Computed values

## Cl4 Cs2 Mg1 (I4/mmm, #139)
TDDFT on the F centre (PBE0, in an embedded cluster) results
mean energy of the F centre's absorption band by TDDFT: 2.52 eV
photon energy of the lowest part of the F centre's band by TDDFT: 2.23 eV
splitting of the F centre's band by TDDFT: 0.44 eV